DFT-r2SCAN gives tetragonal Fe5Zn2Ga (space group I4/mmm, no. 139) an unscreened intraband plasma energy of 4.89 eV, a position of the lowest plasmon resonance of 16.76 eV, a −ε1/ε2 at 633 nm of 0.33, a solar absorptivity of the opaque material of 35 %, a T_vis of a 10 nm film of 24 % and a spectral width of the indefinite-permittivity range of 0.00 eV.
r2SCAN+rVV10 gives monoclinic NiPd3Te8 (space group C2/m, no. 12) an unscreened intraband plasma energy of 4.78 eV, an unscreened plasma energy (minimum over polarisation directions) of 4.49 eV, a position of the lowest plasmon resonance of 18.11 eV, a −ε1/ε2 at 633 nm of 0.98, a solar absorptivity of the opaque material of 27 % and a T_vis of a 10 nm film of 22 %.
DFT-r2SCAN predicts that HfNiAl3 (space group Pnma) has an unscreened intraband plasma energy of 3.28 eV, an unscreened plasma energy (minimum over polarisation directions) of 2.54 eV, a position of the lowest plasmon resonance of 17.35 eV, a solar absorptivity of the opaque material of 44 %, a T_vis of a 10 nm film of 22 % and a spectral width of the indefinite-permittivity range of 0.00 eV.
DFT-r2SCAN predicts that orthorhombic MgNi2As (space group Cmcm, no. 63) has an unscreened intraband plasma energy of 4.36 eV, an unscreened plasma energy (minimum over polarisation directions) of 3.63 eV, a position of the lowest plasmon resonance of 17.80 eV, a −ε1/ε2 at 633 nm of 0.20, a solar absorptivity of the opaque material of 44 % and a T_vis of a 10 nm film of 33 %.
DFT-r2SCAN gives monoclinic Ca2Pd2Sn3 (space group C2/m, no. 12) an unscreened intraband plasma energy of 4.46 eV, an unscreened plasma energy (minimum over polarisation directions) of 4.20 eV, a position of the lowest plasmon resonance of 12.80 eV, a −ε1/ε2 at 633 nm of 0.22, a solar absorptivity of the opaque material of 41 % and a T_vis of a 10 nm film of 29 %.
r2SCAN+rVV10 gives monoclinic La6P2NSe3 (space group C2/m, no. 12) an unscreened intraband plasma energy of 3.50 eV, an unscreened plasma energy (minimum over polarisation directions) of 3.09 eV, a position of the lowest plasmon resonance of 1.57 eV, a transparency bandwidth above the plasmon resonance of 0.53 eV, a solar absorptivity of the opaque material of 61 % and a T_vis of a 10 nm film of 75 %.
DFT-r2SCAN predicts that tetragonal SmOs2Si2 (space group I4/mmm, no. 139) has an unscreened intraband plasma energy of 4.82 eV, an unscreened plasma energy (minimum over polarisation directions) of 4.21 eV, a position of the lowest plasmon resonance of 19.38 eV, a solar absorptivity of the opaque material of 48 %, a T_vis of a 10 nm film of 43 % and a spectral width of the indefinite-permittivity range of 0.00 eV.
DFT-r2SCAN predicts that rhombohedral La6RhIr2Au (space group R3, no. 146) has an unscreened intraband plasma energy of 1.88 eV, a position of the lowest plasmon resonance of 10.99 eV, a solar absorptivity of the opaque material of 47 %, a T_vis of a 10 nm film of 35 %, a spectral width of the indefinite-permittivity range of 0.00 eV and a mean imaginary part of the interband dielectric function from 800 to 2500 nm of 36.
DFT-r2SCAN gives trigonal YHf2P3 (space group P-3m1, no. 164) an unscreened intraband plasma energy of 4.73 eV, an unscreened plasma energy (minimum over polarisation directions) of 3.94 eV, a position of the lowest plasmon resonance of 18.53 eV, a solar absorptivity of the opaque material of 48 %, a T_vis of a 10 nm film of 51 % and a spectral width of the indefinite-permittivity range of 0.00 eV.
DFT-r2SCAN gives orthorhombic Ba3Ir2Ga3 (space group Cmcm, no. 63) an unscreened intraband plasma energy of 2.38 eV, an unscreened plasma energy (minimum over polarisation directions) of 1.49 eV, a position of the lowest plasmon resonance of 10.84 eV, a −ε1/ε2 at 633 nm of 0.08, a solar absorptivity of the opaque material of 46 % and a T_vis of a 10 nm film of 30 %.
DFT-r2SCAN gives Ti3Si (space group Pm-3m) an unscreened intraband plasma energy of 3.64 eV, a position of the lowest plasmon resonance of 17.31 eV, a solar absorptivity of the opaque material of 38 %, a T_vis of a 10 nm film of 22 % and a mean imaginary part of the interband dielectric function from 800 to 2500 nm of 52.
DFT-r2SCAN predicts that orthorhombic TiRh8Sn2 (space group Immm, no. 71) has an unscreened intraband plasma energy of 3.13 eV, an unscreened plasma energy (minimum over polarisation directions) of 2.58 eV, a −ε1/ε2 at 633 nm of 0.30, a solar absorptivity of the opaque material of 32 %, a T_vis of a 10 nm film of 14 % and a spectral width of the indefinite-permittivity range of 0.00 eV.
DFT-r2SCAN predicts that Ru2VGe (space group Fm-3m) has an unscreened intraband plasma energy of 2.50 eV, a position of the lowest plasmon resonance of 20.49 eV, a solar absorptivity of the opaque material of 47 %, a T_vis of a 10 nm film of 11 % and a mean imaginary part of the interband dielectric function from 800 to 2500 nm of 11.
DFT-r2SCAN predicts that Cu3Au-type NbIr3 has an unscreened intraband plasma energy of 5.56 eV, a position of the lowest plasmon resonance of 13.64 eV, a solar absorptivity of the opaque material of 39 %, a T_vis of a 10 nm film of 8 % and a mean imaginary part of the interband dielectric function from 800 to 2500 nm of 28.
DFT-r2SCAN gives monoclinic Mg4Sc3S8 (space group C2/m, no. 12) an unscreened intraband plasma energy of 2.43 eV, an unscreened plasma energy (minimum over polarisation directions) of 1.66 eV, a position of the lowest plasmon resonance of 1.12 eV, an onset of interband transitions of 3.36 eV, a transparency bandwidth above the plasmon resonance of 2.24 eV and a solar absorptivity of the opaque material of 78 %.
DFT-r2SCAN predicts that rhombohedral ScAu4ZnAl2 (space group R-3m, no. 166) has an unscreened intraband plasma energy of 5.94 eV, a position of the lowest plasmon resonance of 12.47 eV, a −ε1/ε2 at 633 nm of 0.63, a solar absorptivity of the opaque material of 29 %, a T_vis of a 10 nm film of 27 % and a spectral width of the indefinite-permittivity range of 0.00 eV.